rhombohedral Mg₃Zn₂O₅ in R-3m
functional: vdW-DF2
cell volume (hexagonal axes): 309.0 Å³
number of atoms in the cell: 30

tetragonal Cd₂OSe in I-42d
functional: SevenNet-l3i5+D3(BJ) (machine-learned potential)
cell volume: 347.2 Å³
number of formula units Z: 4

LiCo2O4 in P2/m
functional: r2SCAN+U
cell volume: 64.96 Å³
number of atoms in the cell: 7

orthorhombic Ti₂Al in Immm
functional: r2SCAN
cell volume (6 atoms): 98.81 Å³
volume per atom: 16.47 Å³

SiO2 in P6222
functional: PBE
cell volume (Z = 3): 126.2 Å³
volume per atom: 14.02 Å³

cubic AgBC₄N₄ in P-43m
functional: TPSS
cell volume: 193.8 Å³
number of formula units Z: 1
volume per atom: 19.38 Å³

rhombohedral PtRh in R-3m
functional: r2SCAN+SOC
cell volume (hexagonal axes): 87.09 Å³
number of formula units Z: 3

orthorhombic CaRu₂Ge₂ in Fddd
functional: r2SCAN
cell volume (40 atoms): 778.8 Å³
volume per atom: 19.47 Å³

monoclinic Li₅In₂Al₃S₁₀ in C2
functional: r2SCAN
cell volume: 836.0 Å³
number of formula units Z: 2

orthorhombic RuCu₂Al₃ in Fmm2
functional: MACE-MPA-0 (machine-learned potential)
cell volume (24 atoms): 332.5 Å³

KFeSeS in C2
functional: r2SCAN+rVV10
cell volume (16 atoms): 410.4 Å³

rhombohedral PaV₃O₆ in R3
functional: HSE06
cell volume (hexagonal axes): 349.5 Å³
number of atoms in the cell: 30

herzenbergite (SnS)
functional: PET-OMat-S (machine-learned potential)
cell volume: 205.5 Å³
number of atoms in the cell: 8

NiAlPb in F-43m
functional: r2SCAN
cell volume (Z = 4): 220.7 Å³

blue gold (AuIn₂)
functional: r2SCAN
cell volume (12 atoms): 283.5 Å³

hexagonal Li₃P
functional: PBEsol
remark: doubtful
cell volume (8 atoms): 114.7 Å³
volume per atom: 14.34 Å³

tetragonal CsPbCl₂Br in P4/mmm
functional: PBEsol
cell volume (5 atoms): 185.7 Å³

tetragonal LiFeAs in P4/nmm
functional: PBE
cell volume: 87.71 Å³
number of atoms in the cell: 6
volume per atom: 14.62 Å³

orthorhombic Ga₄PAs₂Sb in Amm2
functional: GFN1-xTB (tight binding)
cell volume: 397.0 Å³
number of formula units Z: 2

TlAgZn3Te5 in P1
functional: r2SCAN+rVV10
cell volume: 304.9 Å³
number of formula units Z: 1

zinc-blende MoN
functional: optB88-vdW
cell volume (Z = 4): 100.5 Å³

cubic Ni₃Si in Fm-3m
functional: r2SCAN
cell volume: 167.6 Å³
number of atoms in the cell: 16

monoclinic As₂OSeS in C2/m
functional: r2SCAN+D3(BJ)
cell volume (Z = 4): 396.9 Å³
volume per atom: 19.85 Å³

monoclinic TaNbO₅ in C2/m
functional: PBEsol
cell volume (28 atoms): 385.8 Å³

tetragonal Sr₂ScNbO₆ in I4/m
functional: PBEsol
cell volume: 257.9 Å³
number of atoms in the cell: 20
volume per atom: 12.89 Å³

monoclinic Rh₆B₂P in C2/m
functional: r2SCAN
cell volume (18 atoms): 229.0 Å³

trigonal GaInAsSb in P3m1
functional: PBE
cell volume: 119.3 Å³
number of atoms in the cell: 4

monoclinic SnGe₇P₁₆ in P2/m
functional: r2SCAN
cell volume: 1105 Å³
number of atoms in the cell: 48

Sc3GaO4 in R-3
functional: r2SCAN
cell volume (hexagonal axes): 2778 Å³
number of atoms in the cell: 216

B20 CoSi in P213
functional: r2SCAN
cell volume: 84.21 Å³
number of atoms in the cell: 8

ScCdSn in Cmcm
functional: r2SCAN
cell volume (12 atoms): 268.8 Å³
volume per atom: 22.40 Å³

antifluorite Mg₂Pb
functional: optB86b-vdW
cell volume (Z = 4): 323.4 Å³